r²SCAN+rVV10 run on Sr4PbCl10 (strontium lead chloride) (I4/m, tetragonal) finished: formation energy relative to the convex hull = 13 meV/atom, crystal binding energy relative to isolated atoms = 4.23 eV atom⁻¹, calculated density = 3.61 g/cm3, DFT+SOC formation energy = -2.603 eV atom⁻¹
r²SCAN+rVV10 run on AgAlSnSe4 (silver aluminum tin selenide) (I-4, tetragonal) finished: formation energy relative to the convex hull = 14 meV/atom, crystal binding energy relative to isolated atoms = 3.61 eV atom⁻¹, calculated density = 5.06 g/cm3, DFT+SOC formation energy = -0.580 eV atom⁻¹
DFT (r2SCAN) run on NaBaP3O9 (P212121, orthorhombic) finished: formation energy relative to the convex hull = 0.0 meV/atom, crystal binding energy relative to isolated atoms = 5.40 eV atom⁻¹, calculated density = 3.35 g/cm3
DFT (r2SCAN) run on K2BeF4 (Pnma) finished: formation energy relative to the convex hull = 0.0 meV/atom, crystal binding energy relative to isolated atoms = 4.61 eV atom⁻¹, calculated density = 2.70 g/cm3
DFT (r2SCAN) run on CsO2 (cesium oxide) (C2/m, monoclinic) finished: formation energy relative to the convex hull = 0.0 meV/atom, crystal binding energy relative to isolated atoms = 3.08 eV atom⁻¹, calculated density = 3.88 g/cm3; vs experiment: CsO2 (tetragonal, I4/mmm): density = 3.77 g/cm³ (298 K)
DFT (r2SCAN) run on InRuF6 (indium ruthenium fluoride) (R-3, rhombohedral) finished: formation energy relative to the convex hull = 28 meV/atom, crystal binding energy relative to isolated atoms = 4.05 eV atom⁻¹, calculated density = 5.10 g/cm3
r²SCAN+rVV10 run on C15H15NO4S (P-1, triclinic) finished: formation energy relative to the convex hull = 217 meV/atom, crystal binding energy relative to isolated atoms = 4.94 eV atom⁻¹, calculated density = 1.47 g/cm3
r²SCAN+U run on Ca2CoIrO6 (calcium cobalt iridium oxide) (P21/c, monoclinic) finished: formation energy relative to the convex hull = 7 meV/atom, calculated density = 6.18 g/cm3, DFT+SOC formation energy = -2.050 eV atom⁻¹
DFT (r2SCAN) run on EuHfO3 (europium hafnium oxide) (Imma, orthorhombic) finished: formation energy relative to the convex hull = 6 meV/atom, crystal binding energy relative to isolated atoms = 7.02 eV atom⁻¹, calculated density = 9.27 g/cm3, DFT+SOC formation energy = -3.607 eV atom⁻¹
r²SCAN+rVV10 run on Mn2GeSe4 (I-4) finished: formation energy relative to the convex hull = 22 meV/atom, crystal binding energy relative to isolated atoms = 3.75 eV atom⁻¹, calculated density = 4.80 g/cm3; vs experiment: Mn2GeSe4 (orthorhombic): density = 5.062 g/cm³ (X-ray density from lattice parameters)
r²SCAN+rVV10 run on Ba4Tb2Cd3S10 (Cmc21) (remark: 4f levels left out) finished: formation energy relative to the convex hull = 8 meV/atom, calculated density = 5.11 g/cm3
r²SCAN+rVV10 run on Cs3La3ZrSe8 (cesium lanthanum zirconium selenide) (R-3m, rhombohedral) finished: formation energy relative to the convex hull = 35 meV/atom, crystal binding energy relative to isolated atoms = 4.81 eV atom⁻¹, calculated density = 4.70 g/cm3
r²SCAN+rVV10 run on CaGe3Cl8 (Cm, monoclinic) finished: formation energy relative to the convex hull = 100 meV/atom, crystal binding energy relative to isolated atoms = 3.40 eV atom⁻¹, calculated density = 2.53 g/cm3
r²SCAN+rVV10 run on RbCu2P2S6 (P-1, triclinic) finished: formation energy relative to the convex hull = 88 meV/atom, crystal binding energy relative to isolated atoms = 3.63 eV atom⁻¹, calculated density = 2.87 g/cm3
r²SCAN+rVV10 run on BaCaTe2 (barium calcium telluride) (C2/m, monoclinic) finished: formation energy relative to the convex hull = 45 meV/atom, crystal binding energy relative to isolated atoms = 4.34 eV atom⁻¹, calculated density = 4.79 g/cm3, DFT+SOC formation energy = -1.967 eV atom⁻¹
r²SCAN+U run on Ba2SnVO6 (barium tin vanadium oxide) (I4/mmm, tetragonal) finished: formation energy relative to the convex hull = 86 meV/atom, calculated density = 6.77 g/cm3, DFT+SOC formation energy = -2.697 eV atom⁻¹
r²SCAN+rVV10 run on C15H12ClN5O (P21, monoclinic) finished: formation energy relative to the convex hull = 305 meV/atom, crystal binding energy relative to isolated atoms = 5.07 eV atom⁻¹, calculated density = 1.53 g/cm3
r²SCAN+rVV10 run on α-P4S5 finished: formation energy relative to the convex hull = 8 meV/atom, crystal binding energy relative to isolated atoms = 3.48 eV atom⁻¹, calculated density = 2.20 g/cm3; vs experiment: density = 2.17 g/cm³ (α)
r²SCAN+rVV10 run on AgSbBr4 (C2/c) finished: formation energy relative to the convex hull = 15 meV/atom, crystal binding energy relative to isolated atoms = 2.55 eV atom⁻¹, calculated density = 5.04 g/cm3, DFT+SOC formation energy = -0.564 eV atom⁻¹
r²SCAN+rVV10 run on GeSbCl (P2/m, monoclinic) finished: formation energy relative to the convex hull = 64 meV/atom, crystal binding energy relative to isolated atoms = 3.15 eV atom⁻¹, calculated density = 4.24 g/cm3, DFT+SOC formation energy = -0.423 eV atom⁻¹
DFT (r2SCAN) run on CaTa2O(P4O13)(P2O7) (C2/m) finished: formation energy relative to the convex hull = 0.0 meV/atom, crystal binding energy relative to isolated atoms = 5.90 eV atom⁻¹, calculated density = 3.51 g/cm3, DFT+SOC formation energy = -2.637 eV atom⁻¹
DFT (r2SCAN) run on Pb5Zr4TiO15 (lead zirconium titanium oxide) (P1, triclinic) finished: formation energy relative to the convex hull = 35 meV/atom, crystal binding energy relative to isolated atoms = 6.03 eV atom⁻¹, calculated density = 7.93 g/cm3, DFT+SOC formation energy = -2.606 eV atom⁻¹
r²SCAN+rVV10 run on C22H36CoN6O12 (P-1, triclinic) finished: formation energy relative to the convex hull = 123 meV/atom, crystal binding energy relative to isolated atoms = 4.65 eV atom⁻¹, calculated density = 1.64 g/cm3
DFT (r2SCAN) run on Dy2Te4SO14 (P-1, triclinic) (remark: 4f levels left out) finished: formation energy relative to the convex hull = 0.0 meV/atom, calculated density = 5.99 g/cm3, DFT+SOC formation energy = -1.919 eV atom⁻¹